BiSnSbO6 [P-31c], N on O's site / r²SCAN with HSE06 band edges / zero-phonon line energy E_ZPL for capture of an electron by the defect with charge 0: 2.24 eV / lattice relaxation energy for electron capture by the 0 charge state: 1.03 eV / mean phonon energy Eph for capture of an electron by the 0 charge state: 46 meV / lower-bound estimate of the Huang–Rhys parameter S for electron trapping in charge state 0: 22.6 / classical CC-diagram barrier to nonradiative electron trapping by a defect of charge 0: 0.35 eV / PL peak position for radiative electron capture by the 0 charge state: 1.21 eV
silver zinc phosphate (AgZnPO₄) [No. 14], Cl_{O}, site 4e at 0.07 0.12 0.19 / r²SCAN with HSE06 band edges / E_ZPL (hole capture, initial charge -1): 2.37 eV / relaxation energy for hole capture in charge state -1: 0.83 eV / ⟨ħω⟩ (h⁺ capture, initial q = -1): 55 meV / classical NMP hole-capture barrier (initial charge state -1): 0.71 eV / emission peak energy for radiative hole capture in charge state -1: 1.54 eV / full width at half maximum of the emission band at 300 K for hole capture at charge -1: 0.57 eV
Al₇Sr₆O₁₆F [No. 122], Li_{Sr}, site 8d at 0.64 0.25 0.12 / r²SCAN with HSE06 band edges (remark: further charges may be stable) / zero-phonon line energy E_ZPL for capture of an electron by the defect with charge 0: 3.14 eV / lattice relaxation energy for electron capture by the 0 charge state: 1.31 eV / PL peak position for radiative electron capture by the 0 charge state: 1.82 eV / luminescence band width at 300 K for capture of an electron by the defect with charge 0: 0.73 eV
R-niobium(V) oxide, V_{Nb} / DFT-HSE06 / zero-phonon line energy E_ZPL for capture of an electron by the defect with charge 0: 2.24 eV
wurtzite AlN [P63mc], Hf on Al's site / DFT-HSE06 (remark: further charges may be stable) / E_ZPL (hole capture, initial charge 0): 4.96 eV / relaxation energy for hole capture in charge state 0: 0.97 eV / ⟨ħω⟩ (h⁺ capture, initial q = 0): 74 meV / S (Huang–Rhys, lower bound) for h⁺ capture at q = 0: 13.1 / classical NMP hole-capture barrier (initial charge state 0): 4.12 eV / emission peak energy for radiative hole capture in charge state 0: 3.99 eV
boron subarsenide (B₆As) [No. 166], N_{As} / r²SCAN with HSE06 band edges / E_ZPL (hole capture, initial charge -1): 2.41 eV / relaxation energy for hole capture in charge state -1: 0.64 eV / ⟨ħω⟩ (h⁺ capture, initial q = -1): 45 meV / S (Huang–Rhys, lower bound) for h⁺ capture at q = -1: 14.1 / classical NMP hole-capture barrier (initial charge state -1): 1.24 eV / emission peak energy for radiative hole capture in charge state -1: 1.78 eV
cubic aluminum antimonide, Sbᵢ / r²SCAN+rVV10 with HSE06 band edges (remark: further charges may be stable) / zero-phonon line energy E_ZPL for capture of an electron by the defect with charge 0: 0.90 eV / lattice relaxation energy for electron capture by the 0 charge state: 0.13 eV / mean phonon energy Eph for capture of an electron by the 0 charge state: 31 meV / lower-bound estimate of the Huang–Rhys parameter S for electron trapping in charge state 0: 4.2 / classical CC-diagram barrier to nonradiative electron trapping by a defect of charge 0: 1.13 eV / PL peak position for radiative electron capture by the 0 charge state: 0.77 eV
Li₈N₂Te [No. 109], Eu_{Li}, site 8b at 0 0.15 0.18 / r²SCAN with HSE06 band edges / zero-phonon line energy E_ZPL for capture of an electron by the defect with charge +2: 2.45 eV / lattice relaxation energy for electron capture by the +2 charge state: 0.42 eV / mean phonon energy Eph for capture of an electron by the +2 charge state: 63 meV / lower-bound estimate of the Huang–Rhys parameter S for electron trapping in charge state +2: 6.8 / classical CC-diagram barrier to nonradiative electron trapping by a defect of charge +2: 2.43 eV / PL peak position for radiative electron capture by the +2 charge state: 2.03 eV
Mg3TeO6 [R-3], Cl on O's site, site 18f at 0.03 0.2 0.4 / r²SCAN with HSE06 band edges / E_ZPL (hole capture, initial charge 0): 4.18 eV / relaxation energy for hole capture in charge state 0: 1.48 eV / ⟨ħω⟩ (h⁺ capture, initial q = 0): 67 meV / S (Huang–Rhys, lower bound) for h⁺ capture at q = 0: 22.1 / classical NMP hole-capture barrier (initial charge state 0): 1.23 eV / emission peak energy for radiative hole capture in charge state 0: 2.70 eV
InMg₂SbN₄ [No. 31], Mg_{In} / r²SCAN with HSE06 band edges / zero-phonon line energy E_ZPL for capture of an electron by the defect with charge 0: 1.68 eV / lattice relaxation energy for electron capture by the 0 charge state: 0.40 eV / mean phonon energy Eph for capture of an electron by the 0 charge state: 56 meV / lower-bound estimate of the Huang–Rhys parameter S for electron trapping in charge state 0: 7.3 / classical CC-diagram barrier to nonradiative electron trapping by a defect of charge 0: 1.01 eV / PL peak position for radiative electron capture by the 0 charge state: 1.28 eV
C₈H₈O₂ [No. 14], F_{O}, site 4e at 0.11 0.05 0.87 / r²SCAN+rVV10 with HSE06 band edges / E_ZPL (hole capture, initial charge 0): 2.05 eV / relaxation energy for hole capture in charge state 0: 0.30 eV / ⟨ħω⟩ (h⁺ capture, initial q = 0): 125 meV / classical NMP hole-capture barrier (initial charge state 0): 2.56 eV / emission peak energy for radiative hole capture in charge state 0: 1.75 eV / full width at half maximum of the emission band at 300 K for hole capture at charge 0: 0.46 eV
SnZnLi₂Se₄ [No. 7], V_{Sn} / r²SCAN with HSE06 band edges / zero-phonon line energy E_ZPL for capture of an electron by the defect with charge +1: 1.31 eV / lattice relaxation energy for electron capture by the +1 charge state: 0.65 eV / mean phonon energy Eph for capture of an electron by the +1 charge state: 20 meV / lower-bound estimate of the Huang–Rhys parameter S for electron trapping in charge state +1: 32.6 / classical CC-diagram barrier to nonradiative electron trapping by a defect of charge +1: 0.17 eV / PL peak position for radiative electron capture by the +1 charge state: 0.66 eV
CaGaO₄B [No. 37], V_{B} / r²SCAN with HSE06 band edges / E_ZPL (hole capture, initial charge -1): 3.06 eV / classical NMP hole-capture barrier (initial charge state -1): 0.26 eV
Be₂RbP₃O₁₀ [No. 15], F_{O}, site 8f at 0.17 0.07 0.86 / r²SCAN with HSE06 band edges / E_ZPL (hole capture, initial charge -1): 4.10 eV / relaxation energy for hole capture in charge state -1: 2.56 eV / emission peak energy for radiative hole capture in charge state -1: 1.54 eV / full width at half maximum of the emission band at 300 K for hole capture at charge -1: 1.00 eV
rooseveltite (bismuth(III) arsenate), Sn_{Bi} / r²SCAN with HSE06 band edges / zero-phonon line energy E_ZPL for capture of an electron by the defect with charge 0: 2.48 eV / lattice relaxation energy for electron capture by the 0 charge state: 1.20 eV / mean phonon energy Eph for capture of an electron by the 0 charge state: 49 meV / lower-bound estimate of the Huang–Rhys parameter S for electron trapping in charge state 0: 24.5 / classical CC-diagram barrier to nonradiative electron trapping by a defect of charge 0: 0.34 eV / PL peak position for radiative electron capture by the 0 charge state: 1.27 eV
alpha-silicon nitride, B_{N}, site 2a at 0 0 0.29 / DD-RSH-CAM / E_ZPL (hole capture, initial charge -1): 4.70 eV / relaxation energy for hole capture in charge state -1: 1.30 eV / ⟨ħω⟩ (h⁺ capture, initial q = -1): 69 meV / S (Huang–Rhys, lower bound) for h⁺ capture at q = -1: 18.8 / classical NMP hole-capture barrier (initial charge state -1): 2.22 eV / emission peak energy for radiative hole capture in charge state -1: 3.40 eV